Calculations on KNaAg2I4 in I222 with DFT (r2SCAN) yield a median energy of optical excitations of 6.628 eV.

Calculations on BaSrAgP in F-43m with HSE06+BSE yield a median energy of optical excitations of 1.159 eV.

With DFT (PBEsol), we obtain for AgBC4N4 in P-43m (+1.6% biaxial strain in the (001) plane) a median energy of optical excitations of 7.561 eV, an elastic strain energy of 0.372 meV/atom and a mean in-plane stress σ∥ (positive = tensile) of 0.225 GPa.

With DFT (r2SCAN), we obtain for Zr2N2Te in Immm (ε_biax = +3% in the (001) plane, all other strains zero) a median energy of optical excitations of 4.069 eV, an elastic strain energy of 31.48 meV/atom and a mean in-plane stress σ∥ (positive = tensile) of 8.219 GPa.

With r²SCANh, we obtain for TiSnO4 in P2/c (superlattice with 1/1 periodicity) a median energy of optical excitations of 8.119 eV.

Calculations on rhombohedral KNbO3 in R3m with hybrid DFT (HSE06) yield a median energy of optical excitations of 8.993 eV.

Calculations on the As(P) defect in Cu3PS4 in I-42m (1-in-4 replacement) with MVS yield a median energy of optical excitations of 4.367 eV.

Calculations on CdGa2Te4 in P-42m with HSE06+BSE yield a median energy of optical excitations of 3.787 eV.

Calculations on K2SnH5F in I4mm with DFT (PBEsol) yield a median energy of optical excitations of 6.855 eV and a mh* (harmonic average over directions) of 0.816 m₀.

Calculations on Sn3HfS3Se5 in P3m1 ((0001)-plane biaxial strain: -2%) with rev-vdW-DF2 yield a median energy of optical excitations of 3.943 eV, an elastic strain energy of 8.670 meV/atom and a mean in-plane stress σ∥ (positive = tensile) of -2.845 GPa.

Calculations on AgAuCl4 in C2/m (using the AgAuBr4 cell parameters) with r²SCAN+D3(BJ) yield a median energy of optical excitations of 6.136 eV.

With mTASK, we obtain for LuBiC3N6 in R3 a median energy of optical excitations of 7.239 eV.